* RbKP3 [Fmmm]: r2SCAN+rVV10 mh* (∥ b) 0.49 m_0, mh* (∥ a) 0.78 m_0, hole effective mass along [001] 1.5 m_0
* monoclinic InRbP2Se7 [C2, No. 5]: r2SCAN+rVV10 m*h (4° off [101]) 0.50 m_0, mh* (∥ b) 0.53 m_0, m*h (22° off [10−1]) 9.4 m_0
* C4H10CdN6OS2 [P2/c]: r2SCAN+rVV10 mh* (∥ b) 0.84 m_0, mh* (2° from c) 18 m_0
* monoclinic NiTl2GeO6 [C2/m, No. 12]: r2SCAN+U mh* (∥ b) 2.1 m_0, mh* (12° from c) 3.2 m_0, hole effective mass mh* at 12° from the (100) normal 8.5 m_0
* orthorhombic In7CsS9 [Pmmn, No. 59]: r2SCAN+rVV10 hole effective mass along [001] 1.4 m_0, mh* (∥ a) 3.1 m_0, mh* (∥ b) 8.2 m_0
* hexagonal VAuS2 [P63/mmc, No. 194]: r2SCAN meta-GGA in-plane (ab) hole effective mass 1.6 m_0, hole effective mass along [001] 2.4 m_0
* monoclinic VMgF5 [P21/c, No. 14]: r2SCAN+U hole effective mass along [001] 30 m_0
* monoclinic ZrAg2Se2S [C2/m, No. 12]: r2SCAN meta-GGA mh* (∥ b) 0.47 m_0, m*h (22° off [101]) 1.7 m_0, m*h (28° off [10−1]) 7.3 m_0
* monoclinic AgIBr4 [C2/c, No. 15]: r2SCAN+rVV10 mh* (6° from c*) 4.7 m_0, effective hole mass along a direction 6° from the a axis 5.3 m_0, mh* (∥ b) 7.6 m_0
* CuAl2Si2O7F2 [Pnma]: r2SCAN meta-GGA hole effective mass along [001] 28 m_0, mh* (∥ a) 40 m_0
* RbLi2(NH2)3 [Cmcm]: r2SCAN+rVV10 hole effective mass along [001] 0.76 m_0, mh* (∥ b) 8.1 m_0, mh* (∥ a) 19 m_0
* monoclinic PuLaBr5 [P21/m, No. 11]: r2SCAN+rVV10 mh* (∥ b) 5.3 m_0, hole effective mass mh* at 2° from the (100) normal 13 m_0